Simulation summary

* Na5Cu3(HAsO4)(AsO4)3 (P1): r²SCAN+U calculated band gap 2.20 eV